Within r²SCAN with HSE06 band edges, N substituting for O (N_O) in trigonal GaGeO3 [P-31m] (in the growth that favours it most) (remark: further charges may be stable) is found to have a defect formation energy of the 0 charge state for EF at the valence band edge of 2.81 eV and a defect formation energy of the -1 charge state for EF at the valence band edge of 4.88 eV. Electrons in the conduction band of cubic Hg3Te2Br2 [I2_13] was studied in r²SCAN + spin-orbit coupling, where its maximum power factor divided by relaxation time at 300 K equals 8.6 ×10¹⁰ W/(m K² s), its maximum power factor divided by relaxation time at 600 K equals 24 ×10¹⁰ W/(m K² s) and its maximum power factor divided by relaxation time at 900 K equals 44 ×10¹⁰ W/(m K² s). Within HSE06, a Hf–Mg defect pair (Hf_Si–Mg_Si) in beta-silicon nitride (remark: the host may rearrange around Hf_Si–Mg_Si(+1)) is found to have a net spin moment at charge +1 of 1 Bohr magnetons. Within r²SCAN, a (103)-oriented surface of tetragonal LuCo2Ge2 [I4/mmm] (Co termination above Ge) is found to have a sphere-integrated magnetic moment of the topmost cobalt atoms of 1.70 Bohr magnetons.